compound  symmetry  case  experiment  functional  remark  result
Y₂TeSe₂  No. 71  Te_Se  -  r2SCAN+rVV10 with HSE06 band edges  -  transition level above valence band (+1/0) 0.10 eV; transition level below conduction band (+1/0) 2.04 eV
bixbyite Y₂O₃  -  (V_O + N_O) complex  -  PBE0  -  transition level above valence band (+4/+2) 1.82 eV; transition level above valence band (+2/+1) 2.07 eV; transition level above valence band (+1/0) 3.90 eV; transition level above valence band (0/-1) 4.93 eV; transition level above valence band (-1/-2) 6.01 eV
Si  -  Kᵢ  Si (Fd-3m): defect level below the conduction band = 0.1 eV (for K, donor, interstitial, implanted, annealed 670 C), defect level below the conduction band = 0.04 eV (for K, donor, interstitial, implanted, annealed 720 C)  r2SCAN with HSE06 band edges  -  transition level above valence band (+1/0) 1.12 eV; transition level below conduction band (+1/0) 0.03 eV
CaGa₂O₄  No. 33  La_Ca, site 4a: 0.11 0.0 0  -  HSE06  -  transition level above valence band (+1/0) 4.83 eV; transition level below conduction band (+1/0) 0.04 eV
BaP₁₀  No. 36  Ge_P, site 4a: 0 0.41 0.22  -  r2SCAN with HSE06 band edges  -  transition level above valence band (+1/0) 0.60 eV; transition level below conduction band (+1/0) 1.35 eV; transition level above valence band (0/-1) 0.83 eV; transition level below conduction band (0/-1) 1.11 eV
CsHoZnTe3  Cmcm  Zr on Ho's site  -  r2SCAN+rVV10 with HSE06 band edges  4f levels left out  transition level above valence band (+1/0) 1.16 eV; transition level below conduction band (+1/0) 0.91 eV; transition level above valence band (0/-1) 1.87 eV; transition level below conduction band (0/-1) 0.20 eV
Ba₄Nb₂TeO₁₂  No. 160  N_O, site multiplicity 9, Wyckoff letter b, coordinates 0.17, 0.83, 0.33  -  DD-RSH-CAM  further charges may be stable  transition level above valence band (+2/+1) 2.21 eV; transition level below conduction band (+2/+1) 3.45 eV; transition level above valence band (+1/0) 2.25 eV; transition level below conduction band (+1/0) 3.41 eV
SrSnO₃  No. 74  F_O, 4e site (0, 0.25, 0.93)  -  r2SCAN with HSE06 band edges  further charges may be stable; The perfect crystal gains by a distortion that a defect or a carrier set off in another calculation, so it is probably unstable at 0 K, and these numbers are for the undistorted form  transition level above valence band (+1/0) 3.45 eV; transition level below conduction band (+1/0) 0.02 eV
HfZrO₄  No. 7  (Sc_Hf + La_Zr) complex, ordered arrangement of the alloy atoms  -  r2SCAN  -  transition level above valence band (0/-2) 0.47 eV
α-quartz SiO2  P3221  Mg on Si's site next to N on O's site  -  HSE06  Mg_Si–N_O can rearrange into a lower defect  transition level above valence band (+2/+1) 1.97 eV; transition level below conduction band (+2/+1) 5.82 eV; transition level above valence band (+1/0) 2.36 eV; transition level below conduction band (+1/0) 5.42 eV; transition level above valence band (0/-1) 3.50 eV; transition level below conduction band (0/-1) 4.29 eV
cubic Sc2O3  Ia-3  C on O's site  -  HSE06  -  transition level above valence band (-1/-2) 3.91 eV; transition level below conduction band (-1/-2) 1.81 eV
Ba3W2O9  R-3c  interstitial O  -  r2SCAN with HSE06 band edges  further charges may be stable  transition level above valence band (+2/+1) 0.52 eV; transition level below conduction band (+2/+1) 4.49 eV; transition level above valence band (+1/0) 1.31 eV; transition level below conduction band (+1/0) 3.70 eV
Mg4Te3S  Pmn21  Te on S's site  -  r2SCAN+rVV10 with HSE06 band edges  -  transition level above valence band (+1/0) 0.14 eV; transition level below conduction band (+1/0) 3.20 eV
K2AgAs3Se6  P21/c  K vacancy, site 4e at 0.08 0.12 0.24  -  r2SCAN+rVV10 with HSE06 band edges  -  transition level above valence band (0/-1) 0.18 eV; transition level below conduction band (0/-1) 1.95 eV
Ag₂ZnSiSe₄  No. 82  V_Se  -  HSE06  -  transition level above valence band (+2/0) 0.66 eV; transition level below conduction band (+2/0) 1.31 eV
Cd₂GeSiP₄  No. 82  Sb_Ge  -  r2SCAN with HSE06 band edges  -  transition level above valence band (+1/0) 1.52 eV; transition level below conduction band (+1/0) 0.56 eV; transition level above valence band (0/-1) 1.69 eV; transition level below conduction band (0/-1) 0.39 eV